Simulation summary

## Na3Co2AlO6 (C2/m)
r2SCAN meta-GGA results
cell volume (Z = 2): 223.4 Å³

## TaCo2B4 (Immm)
r2SCAN meta-GGA results
cell volume (14 atoms): 116.8 Å³
volume per atom: 8.346 Å³

## Al3NbO6 (C2/m)
r2SCAN meta-GGA results
cell volume: 409.2 Å³
number of formula units Z: 4
volume per atom: 10.23 Å³

## Nb4Pd8TlInGa2 (Fmmm)
PET-MAD-S 1.6 (machine-learned potential) results
cell volume: 1047 Å³
number of formula units Z: 4

## HfPdNi (I4mm)
DFT (PBEsol) results
cell volume (Z = 2): 90.31 Å³

## Zn4B6O13 (I-43m)
r2SCAN meta-GGA results
cell volume: 415.4 Å³
number of formula units Z: 2

## TaV2P6 (C2/m)
r2SCAN meta-GGA results
cell volume (36 atoms): 519.8 Å³
volume per atom: 14.44 Å³

## LiGdS2 (R-3m)
DFT (PBE) results
cell volume (hexagonal axes, Z = 3): 251.8 Å³

## HfP (P-6m2)
r2SCAN+rVV10 results
cell volume (2 atoms): 36.42 Å³

## Pt3Ge (I4/mcm)
r2SCAN meta-GGA results
cell volume (Z = 4): 244.3 Å³
volume per atom: 15.27 Å³

## Mo4Si2CN (P-3m1)
HSE06 hybrid DFT results
cell volume (8 atoms): 99.42 Å³
volume per atom: 12.43 Å³

## tetragonal SrTiO3 (I4/mcm)
r2SCAN meta-GGA results
cell volume (Z = 4): 238.3 Å³
volume per atom: 11.92 Å³

## AsO (P-1)
SCAN+rVV10 results
cell volume: 61.90 Å³
number of atoms in the cell: 4

## Al2CCl2 (R-3m)
optB86b-vdW results
cell volume (hexagonal axes, Z = 3): 255.6 Å³

## Ni2V4MoO15 (C2/m)
r2SCAN+U+rVV10 results
cell volume: 983.8 Å³
number of atoms in the cell: 88

## paramontroseite VO2
DFT (PBEsol) results
cell volume (12 atoms): 125.0 Å³